Ge4 La2 Ni1 Rh1 (#38); DFT (r2SCAN); volume per atom 20.0 Å^3/atom
B18 Ca2 Sr1 (#123); DFT (r2SCAN); volume-specific absorption cross-section σ_abs/V of a small sphere in H₂O (400–700 nm) 2.9 μm²/μm³; volume-specific absorption cross-section σ_abs/V of a small sphere in H₂O (700–1350 nm) 0.04 μm²/μm³
Ce1 H4 Ir1 (#15); DFT (r2SCAN); size of the spin moment per cerium atom with spin-orbit interaction included 0.96 μ_B
Cu3Ti-type Cu3Sn; DFT (r2SCAN); avg. Bader charge (Cu) -0.08 e; avg. Bader charge (Sn) 0.23 e
Cu1 O1 (#131), (110)-plane biaxial strain: +0.75%; optB86b-vdW; DOS within ~0.2 eV of EF 0.558 states/eV per atom; Fermi velocity averaged over the Fermi surface 2.972 10⁵ m/s; strain-induced change in total energy 0.483 meV per atom; average of the two in-plane principal stresses (tension taken as positive) 1.008 GPa
Cd3 S2 Te1 (#43); r2SCAN+rVV10; Cd–S nearest-neighbor distance 2.53 Å; Cd–Te nearest-neighbor distance 2.79 Å
B1 Li1 O4 Si1 (#82); G0W0 with the Bethe-Salpeter equation (from r2SCAN) (remark: estimated for the indirect exciton, with the direct one at 9.61 eV); calculated optical gap E_opt from G_0W_0 plus the Bethe-Salpeter equation 9.06 eV
As1 In1 S3, substitutional Si impurity at the As site in a sheet, 1/4 substitution; MACE-MPA-0 (machine-learned potential); energy of substitution -0.41 eV
Al1 Au1 Ca1 Ga1 (#12); DFT (r2SCAN); occupation n_3p per Al atom 2.5; normalized first moment of the occupied Al 3p projected density of states about EF -3.02 eV
O4 Si1 Sr1 Tl2 (#31); r2SCAN+rVV10; mh* (DOS) 0.80 m0; valence band effective density of states Nv at 300 K 1.8e+19 cm^-3; energy separation ΔE to the next valence band 1.02 eV
In1 Pt2 Sc1 (#225); DFT-PBEsol; elastic shear modulus 28 GPa; Young's modulus of elasticity 80 GPa
YTa3N6 (P21/m), holes; r2SCAN with spin–orbit coupling (remark: The undoped crystal's own electrons and holes change the coefficient by 10 μV/K or more up to 10¹⁹ per cm³ at 900 K, and the second set's often at heavier doping and lower temperature too. Those values hang on the gap, and on giving electrons and holes the same relaxation time. r2SCAN usually makes a gap too narrow. HSE06 gives these bands a gap of 1.29 eV); 900 K Seebeck coefficient when doped to 1e+18 carriers per cubic centimeter 139 μV K⁻¹; 900 K Seebeck coefficient when doped to 1e+19 carriers per cubic centimeter 482 μV K⁻¹; 900 K Seebeck coefficient when doped to 1e+20 carriers per cubic centimeter 310 μV K⁻¹; 900 K Seebeck coefficient when doped to 1e+21 carriers per cubic centimeter 137 μV K⁻¹